{"compound": "rock-salt LaN", "space_group": "Fm-3m", "method": "DFT-PBEsol", "conventional cell volume (8 atoms) [Å³]": 144.9, "volume per atom [Å³]": 18.11}
{"compound": "L12 Pd3Fe", "method": "revPBE", "unit cell volume (Z = 1) [Å³]": 59.88}
{"compound": "orthorhombic Mg3TiO2N2", "space_group": "Fmm2", "method": "r2SCAN+rVV10", "unit cell volume (32 atoms) [Å³]": 308.5}
{"compound": "antiperovskite La3AlC", "method": "r2SCAN+rVV10", "unit cell volume (Z = 1) [Å³]": 140.5, "volume per atom [Å³]": 28.10}
{"compound": "orthorhombic La6Au5In intermetallic", "space_group": "Immm", "method": "DFT (r2SCAN)", "volume of the unit cell (24 atoms) [Å³]": 658.6}
{"compound": "monoclinic calcium aluminum fluoride (Ca2AlF8)", "space_group": "C2/m", "method": "DFT-PBEsol", "unit cell volume (22 atoms) [Å³]": 277.2, "volume per atom [Å³]": 12.60}
{"compound": "Be2PN3", "space_group": "Cmc21", "method": "DFT (r2SCAN)", "cell volume V (24 atoms) [Å³]": 187.4}
{"compound": "tetragonal strontium titanium oxide (Sr2Ti2O5)", "space_group": "P4/mmm", "method": "DFT (r2SCAN)", "unit cell volume (9 atoms) [Å³]": 118.8, "volume per atom [Å³]": 13.20}
{"compound": "tetragonal Ta3Cu2 intermetallic", "space_group": "I4/mmm", "method": "EAM (force field)", "volume of the conventional unit cell [Å³]": 157.7, "number of formula units Z": 2}
{"compound": "tetragonal Ti2Ni2Cu2InAl", "space_group": "P-4m2", "method": "PET-OMat-S (machine-learned potential)", "unit cell volume [Å³]": 111.3, "number of atoms in the cell": 8}
{"compound": "trigonal Ru3SiP", "space_group": "P3m1", "method": "DFT (r2SCAN)", "cell volume V (Z = 1) [Å³]": 69.25}
{"compound": "TiSnS4", "space_group": "P-3m1", "method": "MACE-MPA-0+D3(BJ) (machine-learned potential)", "unit-cell volume [Å³]": 121.9, "number of formula units Z": 1}
{"compound": "rhombohedral Cs6PtPb8 intermetallic", "space_group": "R-3", "method": "r2SCAN+rVV10", "volume of the conventional unit cell (hexagonal axes, Z = 3) [Å³]": 2052, "volume per atom [Å³]": 45.59}
{"compound": "K2TiCl4", "space_group": "C2/c", "method": "r2SCAN+U", "volume of the unit cell [Å³]": 2346, "number of atoms in the cell": 84}
{"compound": "BaSnS3", "space_group": "C2/m", "method": "DFT (r2SCAN)", "cell volume [Å³]": 525.4, "number of atoms in the cell": 20}
{"compound": "cubic beryllium mercury telluride (BeHg3Te4)", "space_group": "P-43m", "method": "hybrid DFT (HSE06)", "volume of the unit cell (8 atoms) [Å³]": 252.7}
{"compound": "orthorhombic Mn2Co3In intermetallic", "space_group": "Cmmm", "method": "PET-OMat-S (machine-learned potential)", "cell volume (12 atoms) [Å³]": 152.4}
{"compound": "rhombohedral RhPt intermetallic", "space_group": "R-3m", "method": "LAK", "volume of the conventional unit cell (hexagonal axes) [Å³]": 91.56, "number of formula units Z": 3, "volume per atom [Å³]": 15.26}
{"compound": "trigonal ordered Cd0.5Zn0.5Te", "space_group": "P3m1", "method": "DFT-PBEsol", "conventional cell volume (4 atoms) [Å³]": 123.8}
{"compound": "CSi3", "space_group": "P3m1", "method": "GAM", "volume of the unit cell [Å³]": 174.6, "number of atoms in the cell": 12}
{"compound": "orthorhombic BN", "space_group": "Fmm2", "method": "vdW-DF-cx", "cell volume (Z = 4) [Å³]": 69.41}
{"compound": "Ni3Bi2S2", "space_group": "I213", "method": "r2SCAN+rVV10", "cell volume [Å³]": 501.5, "number of atoms in the cell": 28}
{"compound": "tetragonal yttrium gallium aluminum nitride (Y2GaAlN4)", "space_group": "I-4", "method": "SCAN", "cell volume [Å³]": 207.7, "number of formula units Z": 2, "volume per atom [Å³]": 12.98}
{"compound": "orthorhombic Hf2Ti3SiCN3", "space_group": "Imm2", "method": "DFT-PBEsol", "unit cell volume [Å³]": 251.4, "number of formula units Z": 2}